DFT results

formula, space group, method, mean E_vac for a set of vacancies [eV]
rhombohedral FeCo₅Al₄, R3̄m, DFT-r2SCAN, 1.40
monoclinic Mn₃Pd₇, C2/m, DFT-r2SCAN, 1.39
hexagonal Fe₃Ni₁₃, P6̄m2, DFT-r2SCAN, 1.44
tetragonal MnCo₅Ga₂, P4/mmm, DFT-r2SCAN, 1.04